First-principles data

Q: What does r2SCAN+rVV10 give for Ba3Te2S (P-3m1) (at 300 K)?
A: The phonon thermal conductivity in the a direction inside one 100 nm grain is 2.3 W/(m K), the κL along b in a single 100 nm grain is 2.3 W/(m K) and the lattice thermal conductivity along the c axis within a single 100 nm grain is 2.5 W/(m K).

Task: estimate the r2SCAN+U result for CoMgO4Pd (Imma, No. 74) (T = 600 K).
Answer: phonon thermal conductivity in the a direction inside one 100 nm grain 6.2 W/(m K), κL along b in a single 100 nm grain 8.3 W/(m K) and lattice thermal conductivity along the c axis within a single 100 nm grain 5.2 W/(m K)